DFT results

formula; space group; system; functional; remark; work function [eV]
tetragonal TbIrSi3(101) slab; No. 107; terminated by a half-occupied layer of Tb over Si; r2SCAN; -; 3.46
monoclinic IrSnS4; No. 12; two-dimensional structure, 1L; r2SCAN+SOC; -; 6.45
NiBi; Cmcm; (100) surface, 5.5 Å film; r2SCAN+rVV10; -; 4.22
Zr8O2N3; C2/m; (001) surface; r2SCAN; -; 4.03
orthorhombic VNiSi(001) slab; No. 62; -; r2SCAN; -; 4.19
monoclinic Ca3Pd7As4(112) slab; No. 12; -; r2SCAN; -; 4.09
tetragonal ScZr2Ni2(101) slab; No. 127; 10.4 Å thick; HSE06; -; 3.47
tetragonal Zr2NiPdCu2In2(001) slab; No. 115; terminated by ZrIn over NiCu; r2SCAN; -; 4.09
tetragonal YCo2B2C(114) slab; No. 139; -; r2SCAN; -; 3.85
monoclinic aluminum orthoarsenate(100) slab; No. 4; 13.3 Å thick; r2SCAN+D4; doubtful: a missing or small moment may come from starting with too little spin, or none; 7.52
tetragonal Zr5AlSn2(112) slab; No. 140; -; PBEsol; -; 3.66
ZrAg2; I4/mmm; (001) surface; r2SCAN; -; 4.49
Ru5Pt; P-62m; (0001) surface, ending in Ru2Pt over 3 Ru; r2SCAN; -; 5.21
B2 LuCd(111) slab; -; terminated by Cd over Lu; r2SCAN; -; 3.89
ordered PtS0.5Se0.75Te0.75; -; Sb at the Te position (site 1 of 3) in a sheet, sublattice concentration 1/6; rVV10; doubtful; 4.66
tetragonal Ca8Sb5Te(110) slab; No. 82; terminated by a half-occupied layer of Te over Ca; r2SCAN+rVV10; -; 4.18
orthorhombic SrNiIn4(100) slab; No. 63; spin-restricted; r2SCAN; -; 3.81
hexagonal HgSn4(10-10) slab; No. 191; -; r2SCAN; -; 4.14
tetragonal Ba2Ag4In3Sn(112) slab; No. 115; terminated by In over Ag; r2SCAN; -; 3.33
cubic Au4Al(001) slab; No. 198; 6.9 Å thick; r2SCAN; -; 4.83
hexagonal Pt2Te(10-12) slab; No. 194; -; r2SCAN; -; 4.51
filled skutterudite LaRu4As12(211) slab; -; terminated by As over As and As; r2SCAN; -; 4.98
PtHg; P4/mmm; (111) surface; r2SCAN; -; 4.49
CoNiSi; C2/m; (112) surface; r2SCAN; -; 4.70